DFT results

Crystal	Space group	System	Theory	Result
Pu2MnSi2	C2/m	-	DFT (r2SCAN)	atomic volume 20.3 Å³/atom
Pt6CuSb	P4/mmm, tetragonal	-	DFT (r2SCAN)	width of the hyperbolic region 0.00 eV; interband ε_2 averaged over 800–2500 nm 46
SrAu2S4	I41/a	at 300 K	DFT (r2SCAN)	intragrain lattice thermal conductivity along a for a grain size of 100 nm 3.7 W/m·K; b-axis κ_ph within one 100 nm crystallite 3.7 W/m·K; phonon thermal conductivity in the c direction inside one 100 nm grain 4.4 W/m·K
MgGa2	P63/mmc, hexagonal	-	DFT (r2SCAN)	magnitude of the Ga quadrupole coupling constant 11.4 MHz; frequency of the uppermost Ga NQR line 5.70 MHz
Hf2Zr3N4	P-3m1	+1.5% biaxial strain in the (0001) plane	SevenNet-l3i5 (machine-learned potential)	strain energy E_s 7.292 meV per atom; average in-plane normal stress (+ tensile, − compressive) 5.737 GPa
Ca5Cu6O12	P2/c	double counting: fixed, bands: pbesol, kelvin: 600	PBEsol+DMFT at 600 K with a fixed double counting	DMFT magnetic-ion character of the band-edge states (lesser of the two edge values, 0 if there is no gap or a broad band defines it) 0.00 %
Ti8Si2C3N3	P-3m1, trigonal	-	DFT (r2SCAN)	real relative permittivity (n² − k²) at 633 nm -4.0; imaginary permittivity ε″ at 633 nm 25
CsCl-type RhIn	Pm-3m, cubic	ε = +1.5% along [111], all other strain components zero	hybrid DFT (HSE06)	D(E) averaged from about 0.2 eV below to about 0.2 eV above E_F 0.349 states/eV per atom; average electron speed at the Fermi level 7.658 10⁵ m/s
Tl2NpO2F4	C2/m, monoclinic	-	DFT (r2SCAN)	energy above the ground-state hull 0.0 meV per atom; cohesive energy (E_coh) 4.68 eV per atom; density 7.81 g/cm3; ΔH_f (incl. SOC) -2.681 eV per atom
K4P2O6·4H2O	Cc, monoclinic	-	DFT (r2SCAN)	minimum H–O interatomic distance 0.98 Å; minimum P–O interatomic distance 1.52 Å; minimum K–O interatomic distance 2.68 Å
Pr2Ta2O7Cl2	C2/m, monoclinic	-	DFT (r2SCAN)	number of electrons in occupied 3p states per Cl atom 5.4; DOS-weighted average of E − E_VBM over occupied Cl 3p states -1.46 eV
Sr5SSe4	I4/mmm, tetragonal	-	DFT (r2SCAN)	min. optical phonon freq. at Γ (imag. as negative) 44.43 cm⁻¹; mean clamped-ion dielectric constant 4.606; long-wavelength refractive index n_∞ averaged over polarisation directions 2.146; linear birefringence (e-ray index minus o-ray index) -0.001
TaTiRu2	P4/mmm, tetragonal	-	PET-OMat-S (machine-learned potential)	ΔE_f -0.53 eV per atom
C8H16HgMnN12S8	I-4	-	r2SCAN+rVV10	hole effective mass along c 13 m_0
RbCuZnF6	Imma, orthorhombic	-	DFT (r2SCAN)	electron density-of-states effective mass 3.5 m_0; effective density of states for electrons at room temperature 1.6e+20 cm⁻³; energy of the next same-spin conduction band above the lowest conduction band 0.00 eV; effective mass of a hole (m*_h) 2.3 m_0; density of states effective mass of holes 2.8 m_0; effective density of states in the valence band at room temperature 1.2e+20 cm⁻³
MgZrZn17	R3m	-	DFT (r2SCAN)	number of electrons in occupied 4d states per Zr atom 3.9; DOS-weighted average of E − E_F over occupied Zr 4d states -1.90 eV; number of electrons in occupied 3d states per Zn atom 10; DOS-weighted average of E − E_F over occupied Zn 3d states -8.01 eV